Calculated properties

Crystal	Symmetry	Functional	Density of states at the Fermi level with spin-orbit coupling [per eV per atom]
MgAu4	Imma	DFT (r2SCAN)	0.29